Task: estimate the DFT (LDA) result for ordered Ba2Si0.5Ge0.5S2Se2 [Pm].
Answer: theoretical energy gap 2.01 eV

Q: What does r2SCAN+U+rVV10 give for MnCd2CsI8 [P-1]?
A: The average QTAIM atomic volume of Cs is 42.3 Å³, the average QTAIM atomic volume of Cd is 22.6 Å³, the average QTAIM atomic volume of Mn is 12.9 Å³ and the average QTAIM atomic volume of I is 48.4 Å³.

Q: What does DFT (r2SCAN) give for ordered HfTa0.5Nb0.5Ge [Immm] (+4.5% [001]/[010] shear strain) (remark: without LO-TO splitting)?
A: The highest optical phonon frequency at Γ is 282 cm^-1.

Task: estimate the DFT (r2SCAN) result for ULu6O12 [R-3] (temperature: 900, carriers: electrons, doping: 19).
Answer: relative contribution of polar optical phonons to electron scattering in the pure crystal at 900 K 0.00 %, electron POP scattering rate at 900 K (undoped crystal) 0 per ps, electron deformation potential 0.6 eV, electronic dielectric constant supplied to AMSET 4.3, ε_static as supplied to AMSET 15.4 and ħω_po 61 meV

Q: What does DFT (r2SCAN) give for TiIr2O6 [Pnnm]?
A: The mass per unit volume is 9.18 g cm⁻³, the E_hull (compound itself excluded from the hull) is 45 meV/atom, the cohesive energy of the solid is 5.69 eV/atom and the electronic density of states at the Fermi level N(EF) is 0.30 per eV per atom.

Q: What does r2SCAN+rVV10 give for La6ZnBi2 [P-62m]?
A: The theoretical energy gap is 0.00 eV.

Task: estimate the DFT (r2SCAN) result for Zn2Pt2Pd5 [Cc].
Answer: formation energy -0.29 eV/atom

Q: What does DFT (r2SCAN) give for ZrPSe [Immm]?
A: The solar absorptance of an opaque sample is 59 %, the daylight transmittance of a 10 nm film is 35 %, the hyperbolic spectral bandwidth Δ(ħω) is 0.00 eV and the mean ε2 over 800–2500 nm (interband only, no Drude term) is 11.

Task: estimate the r2SCAN+rVV10 with HSE06 band edges result for a Cu interstitial defect in Bi2S6O21 [P-1] (under the most favorable growth conditions for the defect) (remark: further charges may be stable).
Answer: energy of defect formation with the Fermi level at the gap centre 1.70 eV

Task: estimate the r2SCAN+rVV10 result for CsAg2PS4 [I222].
Answer: EFG Vzz (Cs) 2.99 ×10²¹ V/m², asymmetry parameter of the electric field gradient at Cs 0.38, Cs quadrupolar coupling magnitude 0.248 MHz, Cs NQR frequency ν_NQR (highest line) 0.052 MHz, EFG Vzz (Ag) -17.3 ×10²¹ V/m² and asymmetry parameter of the electric field gradient at Ag 0.00

Q: What does DFT (r2SCAN) give for Pd2RhBa6 [Pnnm]?
A: The formation energy is -0.37 eV/atom.

Q: What does r2SCAN+U give for In2FeBiO6 [R3] (remark: without LO-TO splitting)?
A: The highest optical phonon frequency at Γ is 597 cm^-1.

Task: estimate the DFT (r2SCAN) result for AmCs2Te3O12 [R-3m].
Answer: ΔE_hull 0.0 meV/atom, cohesive energy of the solid 4.13 eV/atom, mass per unit volume 6.14 g cm⁻³ and ΔHf (incl. SOC) -1.657 eV/atom

Task: estimate the r2SCAN+U shifted to the HSE06 gap result for BiNiUO6 [P-3].
Answer: theoretical absorption threshold measured from the band-gap energy 0.39 eV, optical absorption edge at 10 μm⁻¹ (direct transitions only) 1.79 eV and photovoltaic efficiency limit of a 0.5 μm film from direct optical transitions 20.3 %

Q: What does DFT (LDA) give for Mg2NaSi4As7 [P21]?
A: The bulk modulus B0 is 59 GPa.

Task: estimate the r2SCAN with HSE06 band edges result for N at the O position in Al2MgO4 spinel (under the most favorable growth conditions for the defect).
Answer: defect formation energy of the +3 charge state for EF at the valence band edge -0.59 eV, defect formation energy of the +2 charge state for EF at the valence band edge 0.19 eV, defect formation energy of the +1 charge state for EF at the valence band edge 1.30 eV, defect formation energy of the 0 charge state for EF at the valence band edge 2.93 eV and defect formation energy of the -1 charge state for EF at the valence band edge 5.83 eV

Task: estimate the DFT (r2SCAN) result for Na3EuTi2Nb2O12 [P1].
Answer: mean Bader effective charge QB of Na 0.89 e, mean Bader effective charge QB of Eu 2.09 e, mean Bader effective charge QB of Ti 2.35 e, mean Bader effective charge QB of Nb 2.85 e and mean Bader effective charge QB of O -1.26 e

Q: What does r2SCAN+rVV10 give for CaLi2Cs2I6 [C2/m]?
A: The V/N is 43.5 Å³ per atom.

Q: What does r2SCAN+rVV10 give for Mo4Bi2SrO16 [C2/c]?
A: The formation energy is -2.17 eV/atom.

Q: What does r2SCAN with HSE06 band edges give for a native P interstitial in BeSiP2 [I-42d] (remark: further charges may be stable)?
A: The free-to-bound emission linewidth at 300 K (hole capture in charge state -1) is 0.26 eV.

Task: estimate the rVV10 result for GaSeI [P21/m].
Answer: Voigt–Reuss–Hill shear modulus 9.28 GPa, isotropic Young's modulus in the Voigt–Reuss–Hill (VRH) scheme 23.74 GPa and ν_VRH 0.279

Q: What does r2SCAN with HSE06 band edges give for a Be antisite on the Zn site in ZnBeSi2As4 [I-4] (under the most favorable growth conditions for the defect)?
A: The energy of defect formation with the Fermi level at the gap centre is -0.01 eV.

Q: What does DFT (r2SCAN) give for ScYO3 [P63cm] (at a temperature of 600 K)?
A: The lattice contribution to the thermal conductivity parallel to a is 5.9 W m-1 K-1, the LTC along the b-axis is 5.9 W m-1 K-1 and the κL,c is 5.5 W m-1 K-1.

Task: estimate the r2SCAN+U result for VRu2O6 [Pc] (remark: the magnetic order is undecided).
Answer: maximum on-site magnetic moment 0.90 μ_B, volume magnetization μ0M 0.06 T and unsigned degree of spin polarisation at EF 6 %